Computed values

Crystal & Space group & Case & Theory & Exfoliation energy in HSE06+MBD-FI [meV/Å²] \\
\hline
V$_{3}$O$_{7}$(OH) & #11 & scheme: MBD-FI, parts: layers & HSE06+MBD-FI (on r2SCAN+rVV10's structures) & 18.06 \\